DFT results

## Pm$\bar{3}$m SrHg (100)/Pmn2$_{1}$ Cu$_{2}$MgSiSe$_{4}$ (010) interface
r2SCAN+rVV10 results
minimum interfacial distance: 2.85 Å
interface dipole barrier: -1.27 eV

## Fm$\bar{3}$m TiN (100)/Ia$\bar{3}$ Gd$_{2}$O$_{3}$ (110) interface
r2SCAN+rVV10 results
minimum interfacial distance: 2.10 Å
interface dipole barrier: 1.22 eV

## P-3m1 Sb2Te(0001) on P21/c La2SiO5(100)
r2SCAN+rVV10 results
minimum interfacial distance: 3.07 Å
interface dipole barrier: 0.54 eV

## P$\bar{6}$m2 LiPd (10$\bar{1}$0)/Fm$\bar{3}$m Cu (100) interface, coincidence cell 4
r2SCAN+rVV10 results
minimum interfacial distance: 2.40 Å

## Pm$\bar{3}$m LaCd (110)/P$\bar{4}$m2 InGaSb$_{2}$ (100) [zincblende (110)] interface
r2SCAN+rVV10 results
minimum interfacial distance: 2.89 Å
interface dipole barrier: -0.77 eV

## P6/mmm YGa$_{2}$ (10$\bar{1}$1)/P4/nmm LaSF (001) interface
r2SCAN+rVV10 results
minimum interfacial distance: 2.53 Å
interface dipole barrier: -0.31 eV

## Im$\bar{3}$m Fe (100)/I$\bar{4}$2m Cu$_{2}$CdGeTe$_{4}$ (001) interface
r2SCAN+rVV10 results
minimum interfacial distance: 2.41 Å
interface dipole barrier: -0.44 eV

## Im$\bar{3}$m Fe (110)/Pmn2$_{1}$ Cu$_{2}$ZnSiS$_{4}$ (010) interface
r2SCAN+rVV10 results
minimum interfacial distance: 2.27 Å
interface dipole barrier: 0.08 eV

## I4/mcm W$_{5}$Si$_{3}$ (101)/Cmcm MgTi$_{2}$O$_{5}$ (001) interface
r2SCAN+rVV10 results
minimum interfacial distance: 1.93 Å
interface dipole barrier: 0.39 eV

## P6$_{3}$/mmc C (0001)/I4/mmm Ba$_{3}$In$_{2}$O$_{6}$ (001) interface
r2SCAN+rVV10 results
minimum interfacial distance: 3.13 Å
interface dipole barrier: 0.0229 eV

## P4$_{2}$/mnm RuO$_{2}$ (100)/I$\bar{4}$2d CuInTe$_{2}$ (110) interface
r2SCAN+rVV10 results
minimum interfacial distance: 1.94 Å
interface dipole barrier: 0.99 eV

## I$\bar{4}$2d SiO$_{2}$ (101)/P6$_{3}$/mmc WSe$_{2}$ (0001) interface
r2SCAN+rVV10 results
minimum interfacial distance: 2.43 Å

## Pm$\bar{3}$m FeRh (100)/Imma Zn$_{2}$SnO$_{4}$ (001) [spinel (100)] interface
r2SCAN+rVV10 results
minimum interfacial distance: 1.95 Å

## Pm$\bar{3}$m YbHg (110)/C2/c Y$_{2}$MoO$_{6}$ (100) interface
r2SCAN+rVV10 results
minimum interfacial distance: 2.19 Å
interface dipole barrier: -0.65 eV

## Fd$\bar{3}$m PrPt$_{2}$ (100)/I4$_{1}$/a BaMoO$_{4}$ (001) interface
r2SCAN+rVV10 results
minimum interfacial distance: 2.19 Å
interface dipole barrier: 0.18 eV

## P2$_{1}$3 CoSi (110)/Fm$\bar{3}$m Cs$_{2}$PbCl$_{6}$ (110) interface
r2SCAN+rVV10 results
minimum interfacial distance: 2.11 Å
interface dipole barrier: -1.03 eV